Task: estimate the LDA result for TiMo intermetallic (Pm-3m).
Answer: energy of formation -0.1 eV per atom

Task: estimate the r2SCAN+rVV10 result for PdTeBr (P42/mmc).
Answer: density 6.53 g/cm³, energy above competing phases -25 meV/atom, cohesive energy 3.25 eV/atom and states at Fermi level 0.29 per eV per atom

Task: estimate the GFN1-xTB (tight binding) result for the titanium sulfide TiS2 (P-3m1) (remark: doubtful: it relaxed to a cell whose proportions differ from the given one's by over 8%).
Answer: lowest optical phonon at the zone centre (negative if imaginary) 223.4 cm⁻¹

Q: What does r2SCAN, from the Fermi surface give for ThIn intermetallic (Cmcm)?
A: The mean plasma frequency is 3.19 eV.

Q: What does r2SCAN+rVV10 give for the rubidium copper indium bromide Rb2CuInBr6 (R3)?
A: The net moment is 0.0 μB per atom.

Q: What does PBEsol give for Th2CN (R-3m)?
A: The logarithmic mean energy of the phonons that couple is 26.4 meV, the London penetration depth without defects is 52 nm, the coherence length without defects is 265 nm, the spread of the superconducting gap over the Fermi surface is 37 % and the product of λ and the phonons' mean square energy is 516 meV².

Task: estimate the PBEsol result for the tantalum vanadium carbide TaVC2 (P-6m2) (in the TaNbC2 lattice).
Answer: net moment 0.2 μB per atom

Task: estimate the r2SCAN+rVV10 result for BiAsTeS2 (R3m).
Answer: lowest optical vibration at Γ 42 cm⁻¹, highest vibration at Γ, with the longitudinal shift 268 cm⁻¹ and mean frequency of the polar vibrations 76 cm⁻¹

Task: estimate the AFQMC on cohesion (against r2SCAN+rVV10) result for ordered Sr0.75Ca0.25O (Pm-3m).
Answer: correction by AFQMC to the cohesive energy -0.23 eV per atom

Task: estimate the PET-OMAD-S (machine-learned potential) result for In4SbN3 (P-43m).
Answer: shear modulus (Hill average) 30.97 GPa, Young's modulus (Hill average) 83.65 GPa, highest zone-centre vibration of the computed cell 448.5 cm⁻¹, energy of mixing from InSb and InN in the F-43m structure 294.2 meV/atom, Poisson's ratio (Hill average) 0.351 and Vickers hardness (empirical estimate) 4.676 GPa

Q: What does r2SCAN give for NaYCr2O8 (I-4m2)?
A: The net moment is 0.0 μB per atom.

Task: estimate the PBEsol result for the lithium strontium cadmium phosphide Li2SrCdP2 (Pmc21).
Answer: energy of formation -0.7 eV per atom